formula & space group & system & method & remark & result \\
\hline
BaSr3Cu2 & C2/m, #12 & - & r2SCAN+rVV10 & - & magnetic polarization J 0.015 T; spin polarization at E_F 10 % \\
Pb2Sn2Se2STe & Cm, #8 & - & DFT-LDA & doubtful: it includes the strain energy of another functional's geometry & ΔE_f -0.42 eV/atom \\
B2 NiAl & Pm-3m, #221 & Mn at infinite dilution & r2SCAN meta-GGA & it replaces Al & dissolution energy at saturation 0.12 eV; relaxation volume ΔV_rel 1.2 Å³ per solute atom; magnetic moment of the solute atom 3.7 μB \\
YSc3Mg3 & P63/m & - & r2SCAN meta-GGA & metallic, and in good metals electrons carry most of the heat & Pugh's ductility index (B/G) 1.98; compressional wave velocity 5.32 km/s; speed of sound (transverse waves) 2.92 km/s; mean sound speed 3.26 km/s; T_D 331 K; κ_min 0.72 W/m·K \\
CsTl2IF2 & P21/m, #11 & - & r2SCAN+rVV10 & - & cell volume per atom 30.2 Å3/atom \\
Ba3P2Se8 & P21/c, #14 & barium vacancy defect, 4e (0.42, 0.52, 0.33) & HSE06 hybrid DFT & - & (2-/0) level relative to the valence band maximum 0.63 eV; (2-/0) level's depth below the conduction band minimum 1.41 eV \\
LaNiZnGa2 & I-4m2, #119 & - & HSE06 hybrid DFT & - & minimum optical phonon frequency ω_min at the Γ point (imaginary modes negative) 28.06 cm^-1 \\
Cr2CoIr5 & Amm2, #38 & - & r2SCAN meta-GGA & - & Drude plasma frequency 5.06 eV; RMS Fermi velocity 4.18 ×10⁵ m/s; product of resistivity and mean free path 8.89 ×10⁻¹⁶ Ω m²; minimum plasma frequency 4.85 eV; maximum plasma frequency 5.24 eV; ρλ along the most favorable axis 7.57 ×10⁻¹⁶ Ω m² \\
ScTaAl2 & P4/mmm & - & r2SCAN meta-GGA & - & ⟨V_Bader⟩(Sc) 12.8 Å3; ⟨V_Bader⟩(Ta) 20.5 Å3; ⟨V_Bader⟩(Al) 18.9 Å3 \\
Ba3In2O5F2 & I4/mmm, #139 & - & r2SCAN meta-GGA & - & r2SCAN gap without SOC 2.43 eV \\
Ba(PF6)F & P-1 & electrons & r2SCAN+SOC & - & maximum PF/τ at 300 K 3.3 ×10¹⁰ W/(m K² s); maximum PF/τ at 600 K 9.1 ×10¹⁰ W/(m K² s); maximum PF/τ at 900 K 16 ×10¹⁰ W/(m K² s) \\
Ca2MgAs2 & Cmc21, #36 & lanthanum-for-calcium substitution, at (0, 0.2, 0.34), Wyckoff 4a & HSE06 hybrid DFT & - & (0/1+) level relative to the valence band maximum 1.87 eV; (0/1+) level's depth below the conduction band minimum 0.02 eV \\
Ta3N & C2221 & - & r2SCAN meta-GGA & - & total magnetic moment per atom 0.00 μB per atom \\
Cs2KNpCl6 & R-3m, #166 & - & r2SCAN+U & - & total magnetic moment per atom 0.40 μB per atom \\
Ca3N2 & R-3c & interstitial H, in the growth that favours it most & r2SCAN with HSE06 band edges & - & formation energy E_f of the defect with charge +1 for a Fermi level at the top of the valence band -0.83 eV; formation energy E_f of the defect with charge -1 for a Fermi level at the top of the valence band 2.33 eV \\
LiTl3Cl6 & P21/c, #14 & - & HSE06 hybrid DFT & - & theoretical minimum direct band gap 2.63 eV; theoretical energy gap including spin-orbit interaction 2.51 eV; theoretical smallest same-k valence-to-conduction gap with SOC 2.64 eV \\
Rh2O3(II)-type Ga2O3 & - & temperature: 600 K & r2SCAN meta-GGA & - & phonon thermal conductivity along the a axis 4.8 W/m·K; lattice contribution to the b-axis thermal conductivity 5.1 W/m·K; c-axis phonon thermal conductivity k_ph 4.7 W/m·K \\
CrNi6Sn & P4/mmm, #123 & uniaxial [001] strain of +1% & PBEsol+DMFT & - & largest long-lived d-shell local moment in the paramagnetic state 2.179 μB; largest instantaneous d-shell moment m_inst 2.858 μB \\
sulvanite-type Cu3TaSe4 & - & - & r2SCAN meta-GGA & signs depend on the cell's orientation & r41^ion -0.13 pm/V \\
Na3AsO3S & R3c, #161 & - & r2SCAN meta-GGA & - & r2SCAN gap without SOC 3.91 eV \\
L12 Cu3Zn(111) & - & terminated by Cu3Zn over Cu3Zn & r2SCAN meta-GGA & - & perpendicular relaxation of the outermost copper atoms away from the slab's central plane -0.05 angstrom; perpendicular relaxation of the outermost zinc atoms away from the slab's central plane 0.12 angstrom \\
Li2CeNdO2Te2 & P4mm & - & r2SCAN meta-GGA & 4f levels left out & energy above the convex hull 12 meV atom⁻¹; density 5.78 g/cm^3; net magnetic moment excluding Nd 4f moments 0.00 μB per formula unit; formation enthalpy with spin-orbit coupling -2.422 eV/atom \\
Na2CuAs & Cmcm, #63 & holes & r2SCAN+SOC & The undoped crystal's own electrons and holes change the coefficient by 10 μV/K or more up to 10¹⁹ per cm³ at 900 K, and the second set's often at heavier doping and lower temperature too. Those values hang on the gap, and on giving electrons and holes the same relaxation time. r2SCAN usually makes a gap too narrow. HSE06 gives these bands a gap of 1.27 eV & Seebeck coefficient (1e+18 cm⁻³ doping, 300 K) 553 uV/K; Seebeck coefficient (1e+19 cm⁻³ doping, 300 K) 362 uV/K; Seebeck coefficient (1e+20 cm⁻³ doping, 300 K) 201 uV/K; Seebeck coefficient (1e+21 cm⁻³ doping, 300 K) 54 uV/K \\
Rb2LiAlBi2 & Ibam, #72 & electrons in the conduction band & HSE06+SOC & - & Seebeck coefficient (1e+18 cm⁻³ doping, 600 K) -350 uV/K; Seebeck coefficient (1e+19 cm⁻³ doping, 600 K) -209 uV/K; Seebeck coefficient (1e+20 cm⁻³ doping, 600 K) -181 uV/K; Seebeck coefficient (1e+21 cm⁻³ doping, 600 K) -114 uV/K \\